According to DFT (r2SCAN), the beryllium–titanium complex (Be_Si–Ti_Si) in 4H-SiC has a lowest energy found relative to the nearest pair (charge -2, 4.36 Å apart) of 0.14 eV.